DFT results

Crystal	Space group	Case	Theory	Result
PbFCl-type OSZr	-	-	r²SCAN+SOC	intrinsic carrier concentration ni at T = 600 K 5.3e+14 cm⁻³; intrinsic carrier concentration ni at T = 900 K 4.4e+16 cm⁻³
KNaZnP2O7	P21/c	-	r2SCAN	Vzz(K) -1.82 ×10²¹ V/m²; asymmetry parameter η of the K EFG tensor 0.93; K quadrupolar coupling constant CQ (absolute value) 2.65 MHz; highest NQR transition frequency for K 1.51 MHz; Vzz(Na) 0.85 ×10²¹ V/m²; asymmetry parameter η of the Na EFG tensor 0.97
SnS	Pnma	-	perturbation theory (r²SCAN)	high-frequency dielectric constant ε∞ used in the AMSET calculation 12.4
orthorhombic F₂K₅O₄Sb	Amm2	121Sb Mössbauer spectroscopy	r2SCAN	isomer shift at Sb nuclei (InSb standard) 6.16 mm/s; quadrupolar coupling constant at the Sb nucleus 0.72 mm/s; Vzz(Sb) -1.64 ×10²¹ V/m²; asymmetry parameter η of the Sb EFG tensor 0.02
MnPdO4	P2/c	gap: HSE06, wavelength: 193, thickness: 500	an independent-particle absorption spectrum (r²SCAN+U, shifted to HSE06's gap)	theoretical blueshift of the optical absorption onset from the electronic band gap 0.18 eV; refractive index n (λ = 193 nm) 1.78; birefringence value (Δn) at λ = 193 nm 0.064
hexagonal AgO₂Y	P6₃/mmc	on the lattice of KYO2	PBEsol	theoretical band-gap energy 0.94 eV
L21 GaRu₂V	-	-	LDA	atomic volume 12.9 A^3/atom
Hf2ZnGe4	Cmcm	-	r2SCAN	density of states at the Fermi level with spin-orbit coupling 0.20 per eV per atom
GeSi2Se6	C2/c	-	r²SCAN and r²SCAN+rVV10	electronic contribution to the dielectric constant 6.73; ionic dielectric constant 2.59; index of refraction (n) 2.59; birefringence δ 0.203; normal-incidence reflectance below the band gap 0.197; αe 36.6 Å³ per formula unit
BaLu2O4	I41/amd	P substituting for O, 1 in 16	MACE-MPA-0 (machine-learned potential)	substitution energy E_sub 6.12 eV
cubic NbRb₃Se₄	I-43m	-	r²SCAN+rVV10	closest Nb–Se contact distance 2.42 Å; closest Rb–Se contact distance 3.36 Å
triclinic O₈P₂SnSrZn	P-1	-	r2SCAN	dimensionless Fröhlich coupling strength for electrons 7.93; valence-band Fröhlich constant 10.2; average LO phonon energy 47 meV